Calculations on Sc6SeS5 (space group C2/m, #12) with r2SCAN yield a cell volume V (24 atoms) of 435.3 Å³ and a volume per atom of 18.14 Å³. Calculations on inverse Heusler CoFe2Si (space group F-43m, #216) with PBEsol yield a cell volume V of 169.4 Å³ and a number of atoms in the cell of 16. With PBEsol, we obtain for Ga2GeTe4 (space group I-4m2, #119) a cell volume V of 369.9 Å³ and a number of atoms in the cell of 14. With SevenNet-l3i5 (machine-learned potential), we obtain for CuTi (space group P-6m2, #187) a cell volume V of 29.82 Å³, a number of atoms in the cell of 2 and a volume per atom of 14.91 Å³. Calculations on GeSi11 (space group Cm) with r2SCAN yield a cell volume V of 487.2 Å³, a number of formula units Z of 2 and a volume per atom of 20.30 Å³. Calculations on Na2NiH4 (space group I4/mmm) with rMS-RPBEl yield a cell volume V (Z = 2) of 142.6 Å³ and a volume per atom of 10.19 Å³. With LDA, we obtain for ZnMgSe2 (space group P-6m2, #187) a cell volume V of 91.23 Å³, a number of atoms in the cell of 4 and a volume per atom of 22.81 Å³. Calculations on MgNb2Rh3 (space group P4/mmm) with HISS yield a cell volume V of 90.82 Å³ and a number of atoms in the cell of 6. Calculations on Ta (space group Cccm, #66) with r2SCAN yield a cell volume V (12 atoms) of 221.3 Å³. Calculations on Ta6NbHfC4 (space group Cm, #8) with PET-OMAD-S (machine-learned potential) yield a cell volume V (Z = 2) of 332.7 Å³ and a volume per atom of 13.86 Å³. With PBE+U, we obtain for HfNi5La3O14 (space group P321, #150) a cell volume V (23 atoms) of 308.7 Å³. With LAK, we obtain for MnMg (space group Pm-3m, #221) a cell volume V (Z = 1) of 36.41 Å³. Calculations on MgLi2F4 (space group Fd-3m, #227) with r2SCAN+rVV10 yield a cell volume V (Z = 8) of 553.8 Å³ and a volume per atom of 9.890 Å³. Calculations on LiH2N (space group Fddd, #70) with revPBE+D3(BJ) yield a cell volume V of 461.0 Å³ and a number of atoms in the cell of 64. With MS2, we obtain for dhcp La (space group P63/mmc) a cell volume V of 142.8 Å³ and a number of atoms in the cell of 4. With PET-OMAD-S (machine-learned potential), we obtain for La4As2TeS (space group Imma, #74) a cell volume V of 920.7 Å³ and a number of atoms in the cell of 32.